We ran GGA-PBEsol on CuRh2O4 [Fd-3m] and found that its unit cell volume (56 atoms) is 609.6 Å³.
When ScAl3C3 [R3m] is calculated with r²SCAN, the unit cell volume (hexagonal axes) is 244.4 Å³ and the number of formula units Z is 3.
When Li2PdPt2SN8 [C2/m] is calculated with r²SCAN, the unit cell volume is 300.5 Å³ and the number of atoms in the cell is 28.
We ran vdW-DF2 on CdCu [P4mm] and found that its unit cell volume (Z = 3) is 109.5 Å³.
When Be4SeS3 [P-43m] is calculated with PET-OMat-S (machine-learned potential), the unit cell volume is 121.5 Å³, the number of formula units Z is 1 and the volume per atom is 15.18 Å³.
We ran GGA-PBEsol on Cd4SeTe3 [Cmmm] and found that its unit cell volume is 413.3 Å³ and its number of formula units Z is 2.
When α-Ti [P6_3/mmc] is calculated with rVV10, the unit cell volume is 34.80 Å³ and the number of atoms in the cell is 2.
When TaNi4Al5 [P4/mmm] is calculated with GGA-PBEsol, the unit cell volume is 126.3 Å³, the number of atoms in the cell is 10 and the volume per atom is 12.63 Å³.
We ran vdW-DF-cx on TaNbN2 [Imm2] and found that its unit cell volume (8 atoms) is 85.82 Å³ and its volume per atom is 10.73 Å³.
When TaNi2Cu [P4/mmm] is calculated with MACE-MPA-0 (machine-learned potential), the unit cell volume is 51.47 Å³, the number of atoms in the cell is 4 and the volume per atom is 12.87 Å³.
When Rb4ZrS4 [P4_2/nmc] is calculated with r²SCAN+rVV10, the unit cell volume is 613.8 Å³ and the number of formula units Z is 2.
We ran r²SCAN on HfTi2Ni3PdAs4 [Pm] and found that its unit cell volume (Z = 1) is 169.9 Å³.
When Ba2ZnN2 [Ibam] is calculated with r²SCAN+rVV10, the unit cell volume (Z = 4) is 375.8 Å³ and the volume per atom is 18.79 Å³.
We ran r²SCAN on Sr2RuN2 [I4/mmm] and found that its unit cell volume is 192.8 Å³ and its number of formula units Z is 2.
We ran GGA-PBEsol on GaAlO3 [Cmcm] and found that its unit cell volume (Z = 4) is 175.9 Å³.
We ran PET-OMat-S (machine-learned potential) on TiNbSi4 [F222] and found that its unit cell volume (24 atoms) is 347.9 Å³ and its volume per atom is 14.50 Å³.
We ran GGA-PBEsol on SrAuO2 [C2/m] and found that its unit cell volume (16 atoms) is 249.1 Å³.
When C10H8CdCl2N2 [Pban] is calculated with r²SCAN+rVV10, the unit cell volume is 523.9 Å³ and the number of formula units Z is 2.
We ran MACE-MPA-0 (machine-learned potential) on Fe3Si [P6_3/mmc] and found that its unit cell volume is 89.00 Å³ and its number of atoms in the cell is 8.
When Ca3In2 [P42/mnm] is calculated with r²SCAN, the unit cell volume is 624.6 Å³, the number of atoms in the cell is 20 and the volume per atom is 31.23 Å³.
When Cd3Pb3S2Se4 [P3m1] is calculated with HSE, the unit cell volume is 390.5 Å³ and the number of formula units Z is 1.
When Fe24AsSe3S20 [Cmm2] is calculated with r²SCAN, the unit cell volume (Z = 2) is 1915 Å³.
We ran GFN1-xTB (tight binding) on HfGeSi4N8 [Pm] and found that its unit cell volume (Z = 1) is 167.1 Å³.
When rock-salt PbSe is calculated with GGA-PBEsol, the unit cell volume is 227.3 Å³ and the number of formula units Z is 4.